Computed values

| compound | symmetry | method | result |
|---|---|---|---|
| Ba₃Cr₂TaO₉ | No. 40 | r2SCAN+U | volume of the conventional unit cell (60 atoms) 795.6 Å³ |
| NaScTeSe | No. 156 | r²SCAN | unit cell volume (Z = 2) 208.4 Å³ |
| YScTa₂O₈ | No. 3 | r²SCAN | unit cell volume (Z = 1) 146.1 Å³ |
| Be4CdTe5 | I-4m2 | TM | unit cell volume 483.3 Å³; number of formula units Z 2 |
| Li₄MnCo₃O₈ | No. 166 | GGA-PBE | volume of the unit cell (hexagonal axes) 399.2 Å³; number of formula units Z 3 |
| BaBi₂O₆ | No. 162 | r²SCAN | unit cell volume (9 atoms) 157.8 Å³ |
| AgPbAlTe₃ | No. 8 | GGA-PBEsol | unit-cell volume 398.8 Å³; number of atoms in the cell 12 |
| tetragonal TlInTe2 | I4/mcm | rev-vdW-DF2 | volume of the conventional unit cell (Z = 4) 527.0 Å³ |
| Sc₂AuIn₈ | No. 123 | MACE-MPA-0 (machine-learned potential) | unit cell volume 263.2 Å³; number of formula units Z 1 |
| InGa2SbAs4 | Pmm2 | r²SCAN | volume of the conventional unit cell (8 atoms) 215.6 Å³ |
| RbNaTiO₃ | No. 63 | r2SCANh | cell volume V 355.2 Å³; number of formula units Z 4; volume per atom 14.80 Å³ |
| K₂RuO₄ | No. 12 | r²SCAN | volume of the conventional unit cell 499.0 Å³; number of formula units Z 4 |
| La2Pt2O7 | Fd-3m | GGA-PBEsol | unit cell volume (88 atoms) 1151 Å³ |
| AuCuAsO₄ | No. 82 | r²SCAN | cell volume 183.1 Å³; number of formula units Z 2 |
| AlIn₅P₃As₃ | No. 8 | GGA-PBE | cell volume (24 atoms) 642.3 Å³ |
| Zr4WN4 | I4/m | r²SCAN | unit-cell volume 228.2 Å³; number of atoms in the cell 18 |
| Mo₂NiRu | No. 139 | r²SCAN | conventional cell volume 109.8 Å³; number of formula units Z 2; volume per atom 13.73 Å³ |
| diamond-cubic Ge | - | GFN1-xTB (tight binding) | unit cell volume 195.1 Å³; number of atoms in the cell 8; volume per atom 24.39 Å³ |
| Ba₂SnBi₂ | No. 71 | r2SCAN+SOC | unit cell volume (10 atoms) 384.6 Å³ |
| BaBe₂N₂ | No. 140 | r²SCAN | unit cell volume 268.8 Å³; number of formula units Z 4 |
| KIBr2 | P63/mmc | r²SCAN | conventional cell volume 390.5 Å³; number of formula units Z 2 |
| Hf4GaS8 | F-43m | GGA-PBEsol | conventional cell volume 1078 Å³; number of atoms in the cell 52 |
| PtPoO₄ | No. 65 | r2SCAN+rVV10 | volume of the unit cell (Z = 2) 156.4 Å³ |
| TiAl3-type TaPd₃ | - | MS2 | volume of the conventional unit cell (8 atoms) 119.5 Å³ |
| Ba6SiGeO2 | P4/mmm | GGA-PBEsol | unit cell volume 297.1 Å³; number of formula units Z 1 |
| TaRhPt | No. 194 | GGA-PBEsol | volume of the unit cell (Z = 2) 93.11 Å³ |
| Sc(TeO3)F | P21/m | r²SCAN | conventional cell volume 180.6 Å³; number of atoms in the cell 12 |
| LaRh | No. 63 | HSE06+D3 | volume of the unit cell (8 atoms) 175.3 Å³ |
| VOF3 | P21/c | r2SCAN+rVV10 | cell volume 235.2 Å³; number of formula units Z 4 |
| ScAlO₃ | No. 155 | SevenNet-0 (machine-learned potential) | cell volume (hexagonal axes, 30 atoms) 309.1 Å³; volume per atom 10.30 Å³ |
| KLiTaNbO6 | R3 | GGA-PBEsol | cell volume V (hexagonal axes) 367.9 Å³; number of formula units Z 3; volume per atom 12.26 Å³ |
| PdRh₃ | No. 221 | MACE-MPA-0 (machine-learned potential) | unit-cell volume (4 atoms) 57.78 Å³ |